Calculated properties

Compound  Symmetry  Method  V_zz at the P nucleus [×10²¹ V/m²]  Electric field gradient asymmetry η at the phosphorus nucleus
SrCu₄TiO(PO₄)₄  P42₁2, tetragonal  r²SCAN+U  1.78  0.64